Calculated properties

formula & space group & functional & result \\
\hline
InNaSeTe & #160 & GGA-PBEsol & unit-cell volume (hexagonal axes) 414.9 Å³; number of formula units Z 3 \\
ordered Mg0.5Zn0.5Sc & #123 & GGA-PBEsol & volume of the conventional unit cell 81.64 Å³; number of atoms in the cell 4; volume per atom 20.41 Å³ \\
Y3AlN4 & Cmc21 & r2SCAN meta-GGA & unit-cell volume 443.8 Å³; number of atoms in the cell 32 \\
Hf4Zn2In5 & P2/m & r2SCAN meta-GGA & unit cell volume (Z = 1) 224.0 Å³ \\